Calculated properties

When RaGeN₂ [Cmce] is calculated with r²SCAN, the average Bader charge of Ra is 1.52 e, the average Bader charge of Ge is 1.94 e and the average Bader charge of N is -1.73 e. When CsPa2Cl8 [P-1] is calculated with r2SCAN+rVV10, the average Bader charge of Cs is 0.90 e, the average Bader charge of Pa is 2.36 e and the average Bader charge of Cl is -0.70 e. We ran r2SCAN+U on rubidium plutonium fluoride (Rb₄PuF₁₀) [C2/m] and found that its average Bader charge of Rb is 0.92 e, its average Bader charge of Pu is 2.98 e and its average Bader charge of F is -0.67 e. We ran r²SCAN on Sr₄CaMn₂O₆S₂ [P4̄m2] and found that its average Bader charge of Sr is 1.57 e, its average Bader charge of Ca is 1.47 e, its average Bader charge of Mn is 1.70 e, its average Bader charge of O is -1.36 e and its average Bader charge of S is -1.50 e. When ScZnIn intermetallic [Imm2] is calculated with r²SCAN, the average Bader charge of Sc is 1.43 e, the average Bader charge of Zn is -0.58 e and the average Bader charge of In is -0.85 e. We ran r²SCAN on Zr₆Rh₅Zn intermetallic [Immm] and found that its average Bader charge of Zr is 1.52 e, its average Bader charge of Rh is -1.70 e and its average Bader charge of Zn is -0.61 e. We ran r²SCAN on Mo₂Rh₉Ir intermetallic [P1̄] and found that its average Bader charge of Mo is 0.93 e, its average Bader charge of Rh is -0.17 e and its average Bader charge of Ir is -0.36 e. When Mg₅Pt₆Au intermetallic [Immm] is calculated with r²SCAN, the average Bader charge of Mg is 1.63 e, the average Bader charge of Pt is -1.28 e and the average Bader charge of Au is -0.44 e. When Sr₃Mg₄Pd₄ intermetallic [Immm] is calculated with r²SCAN, the average Bader charge of Sr is 1.31 e, the average Bader charge of Mg is 1.33 e and the average Bader charge of Pd is -2.31 e. We ran r²SCAN on BaPd4Ga8 [I4/mmm] and found that its average Bader charge of Ba is 1.15 e, its average Bader charge of Pd is -0.61 e and its average Bader charge of Ga is 0.16 e. When ZrIr₂Zn intermetallic [Fm3̄m] is calculated with r²SCAN, the average Bader charge of Zr is 1.81 e, the average Bader charge of Ir is -1.15 e and the average Bader charge of Zn is 0.48 e. We ran r²SCAN on lanthanum iron antimonide (La₁₂Fe₆Sb) [Im3̄] and found that its average Bader charge of La is 0.81 e, its average Bader charge of Fe is -1.25 e and its average Bader charge of Sb is -1.84 e. When Ta₃Rh₂Pt₃ intermetallic [Immm] is calculated with r²SCAN, the average Bader charge of Ta is 1.39 e, the average Bader charge of Rh is -0.51 e and the average Bader charge of Pt is -1.05 e. When Ca₅Ag₂In intermetallic [I4/mcm] is calculated with r²SCAN, the average Bader charge of Ca is 1.28 e, the average Bader charge of Ag is -1.76 e and the average Bader charge of In is -2.88 e. We ran r²SCAN on LaNi₄Pd intermetallic [Cmmm] and found that its average Bader charge of La is 1.52 e, its average Bader charge of Ni is -0.22 e and its average Bader charge of Pd is -0.66 e. We ran r2SCAN+rVV10 on K₂As₂P [Fmmm] and found that its average Bader charge of K is 0.78 e, its average Bader charge of As is -0.46 e and its average Bader charge of P is -0.65 e. We ran r2SCAN+rVV10 on yttrium manganese indium telluride (YMnInTe₃) [Cmcm] and found that its average Bader charge of Y is 1.83 e, its average Bader charge of Mn is 0.85 e, its average Bader charge of In is 0.59 e and its average Bader charge of Te is -1.09 e. We ran r²SCAN on Y2Rh5Sb2 [P4/mmm] and found that its average Bader charge of Y is 1.77 e, its average Bader charge of Rh is -0.69 e and its average Bader charge of Sb is -0.04 e. We ran r2SCAN+U on cobalt iridium oxide (Co₂IrO₆) [P4₂/mnm] and found that its average Bader charge of Co is 1.60 e, its average Bader charge of Ir is 2.22 e and its average Bader charge of O is -0.90 e. We ran r²SCAN on dysprosium platinum boride (DyPt₃B) [P4mm] and found that its average Bader charge of Dy is 1.82 e, its average Bader charge of Pt is -0.73 e and its average Bader charge of B is 0.38 e. We ran r²SCAN on LaMg₉Pd₂ intermetallic [I4₁/amd] and found that its average Bader charge of La is 1.20 e, its average Bader charge of Mg is 0.96 e and its average Bader charge of Pd is -4.68 e. We ran r2SCAN+U+rVV10 on radium copper bromide (Ra₂CuBr₆) [P2₁/c] and found that its average Bader charge of Ra is 1.61 e, its average Bader charge of Cu is 0.82 e and its average Bader charge of Br is -0.67 e. We ran r²SCAN on CaNi2SiAs [I4mm] and found that its average Bader charge of Ca is 1.39 e, its average Bader charge of Ni is -0.30 e, its average Bader charge of Si is 0.06 e and its average Bader charge of As is -0.86 e. We ran r2SCAN+U on Rb2CuPu3O12 [P-1] and found that its average Bader charge of Rb is 0.92 e, its average Bader charge of Cu is 1.33 e, its average Bader charge of Pu is 2.75 e and its average Bader charge of O is -0.95 e.